Simulation summary

Task: estimate the GGA-PBE result for CoTiO3 (space group R-3).
Answer: unit cell volume (hexagonal axes) 310.7 Å³ and number of atoms in the cell 30

Q: What does PET-OMAD-S+D3(BJ) (machine-learned potential) give for Zn2AsBr (space group R3m)?
A: The unit cell volume (hexagonal axes) is 282.2 Å³ and the number of atoms in the cell is 12.

Task: estimate the HSE06 hybrid DFT result for Ni2AgCuSn4 intermetallic (space group P-3m1).
Answer: unit cell volume 150.2 Å³ and number of formula units Z 1

Q: What does PET-OMAD-S (machine-learned potential) give for Ta4W5 (space group I4/mmm)?
A: The unit cell volume is 296.6 Å³, the number of formula units Z is 2 and the volume per atom is 16.48 Å³.

Q: What does PET-OMat-S (machine-learned potential) give for Ca4N2ClI (space group P-6m2)?
A: The unit cell volume (8 atoms) is 170.1 Å³.

Q: What does r2SCAN+U give for V3Tc2F15 (vanadium technetium fluoride) (space group P-1)?
A: The unit cell volume is 261.2 Å³ and the number of atoms in the cell is 20.

Task: estimate the r2SCAN+rVV10 result for KNaCdSnS4 (space group I-4).
Answer: unit cell volume (16 atoms) 415.5 Å³

Q: What does SCAN give for rock-salt YN (space group Fm-3m)?
A: The unit cell volume (8 atoms) is 117.1 Å³ and the volume per atom is 14.63 Å³.